IrZnGa2 [P42/mnm] / r2SCAN meta-GGA / unit-cell volume: 280.5 Å³ / number of atoms in the cell: 16 / volume per atom: 17.53 Å³
rhombohedral GaYN2 [No. 160] / DFT (PBEsol) / unit-cell volume (hexagonal axes, Z = 3): 175.1 Å³ / volume per atom: 14.59 Å³
rhombohedral Li3TaS3Te [No. 160] / DFT (PBEsol) / unit-cell volume (hexagonal axes): 687.2 Å³ / number of atoms in the cell: 24
rhombohedral Ca2PBr [No. 166] / DFT-LDA / unit-cell volume (hexagonal axes): 298.8 Å³ / number of formula units Z: 3 / volume per atom: 24.90 Å³
tetragonal Sr5In3 [No. 140] / DFT (PBE) / unit-cell volume: 1281 Å³ / number of atoms in the cell: 32 / volume per atom: 40.04 Å³
tetragonal Rb5NaS2Te [No. 123] / LAK / unit-cell volume (Z = 1): 450.0 Å³
orthorhombic Mo5Al [No. 65] / DFT (PBEsol) / unit-cell volume (Z = 2): 181.8 Å³
Zr2NbMn2 [Immm] / PET-OMat-S (machine-learned potential) / unit-cell volume: 175.9 Å³ / number of formula units Z: 2
hexagonal CdTe [No. 186] / Stillinger-Weber (force field) / unit-cell volume: 135.9 Å³ / number of formula units Z: 2
Cu3AgAu4 [Pmma] / r2SCAN meta-GGA / unit-cell volume: 245.1 Å³ / number of formula units Z: 2 / volume per atom: 15.32 Å³
monoclinic Ba2Sr3Zn4 [No. 14] / r2SCAN meta-GGA / unit-cell volume (Z = 2): 655.6 Å³
rhombohedral InGa4P5 [No. 160] / PET-OMat-S (machine-learned potential) / unit-cell volume (hexagonal axes): 658.6 Å³ / number of formula units Z: 3 / volume per atom: 21.95 Å³
hexagonal NaSrAs [No. 189] / r2SCAN+rVV10 / unit-cell volume: 240.2 Å³ / number of formula units Z: 3
Nb4V2CN [P-3m1] / MACE-MPA-0 (machine-learned potential) / unit-cell volume: 113.7 Å³ / number of formula units Z: 1
RuO2 [Pa-3] / vdW-DF3-opt2 / unit-cell volume (12 atoms): 114.1 Å³
rhombohedral Cu4Al3 [No. 146] / DFT (PBEsol) / unit-cell volume (hexagonal axes): 267.6 Å³ / number of atoms in the cell: 21 / volume per atom: 12.74 Å³